Calculated properties

1. orthorhombic InSbSe₃ [Pnma]: r2SCAN+rVV10 modulus of rigidity 14.3 GPa, elastic modulus 37.1 GPa, Poisson's ratio 0.30, crystal density 5.80 g/cm^3, inverse volume compressibility 28.2 GPa, universal anisotropy factor AU 1.4 [measured: InSbSe3 (α, orthorhombic): density 6.11 g/cm³ (calculated from lattice parameters)]
2. orthorhombic BeBrCl [Ima2]: r2SCAN+rVV10 modulus of rigidity 8.0 GPa, elastic modulus 19.7 GPa, Poisson's ratio 0.23, crystal density 2.85 g/cm^3, inverse volume compressibility 10.4 GPa, universal anisotropy factor AU 2.8
3. LaNi2Si2N [I4/mmm]: r2SCAN modulus of rigidity 67.3 GPa, elastic modulus 177 GPa, Poisson's ratio 0.31, crystal density 6.28 g/cm^3, inverse volume compressibility 154 GPa, universal anisotropy factor AU 0.25
4. hexagonal ordered WSe₀.₅S₁.₅ [P6̄m2]: r2SCAN+rVV10 modulus of rigidity 42.0 GPa, elastic modulus 102 GPa, Poisson's ratio 0.21, crystal density 8.03 g/cm^3, inverse volume compressibility 40.7 GPa, universal anisotropy factor AU 5.8
5. tetragonal Cu₂MgGeTe₄ [I4̄2m]: r2SCAN+rVV10 modulus of rigidity 21 GPa, elastic modulus 56 GPa
6. MnCoAs [Pnma]: r2SCAN modulus of rigidity 66.8 GPa, elastic modulus 161 GPa, Poisson's ratio 0.20, crystal density 7.87 g/cm^3, inverse volume compressibility 88.0 GPa, universal anisotropy factor AU 0.17
7. Mn5RuAl3B6 [Amm2]: r2SCAN modulus of rigidity 137 GPa, elastic modulus 320 GPa
8. orthorhombic NaPd₃Ge₂ [Imma]: r2SCAN modulus of rigidity 40.2 GPa, elastic modulus 107 GPa, Poisson's ratio 0.33, crystal density 7.65 g/cm^3, inverse volume compressibility 97.6 GPa, universal anisotropy factor AU 0.61
9. triclinic V₂₅O₃₂ [P1]: r2SCAN+U modulus of rigidity 88 GPa, elastic modulus 227 GPa
10. tetragonal CaMgSb [I4/mmm]: r2SCAN+rVV10 modulus of rigidity 33.5 GPa, elastic modulus 81.5 GPa, Poisson's ratio 0.22, crystal density 3.90 g/cm^3, inverse volume compressibility 47.7 GPa, universal anisotropy factor AU 0.36
11. orthorhombic Rh₂IrGa₄ [Cmmm]: r2SCAN modulus of rigidity 67.1 GPa, elastic modulus 180 GPa, Poisson's ratio 0.34, crystal density 10.8 g/cm^3, inverse volume compressibility 184 GPa, universal anisotropy factor AU 0.74
12. tetragonal Co₄Zn₃ [I4/mmm]: r2SCAN modulus of rigidity 57 GPa, elastic modulus 153 GPa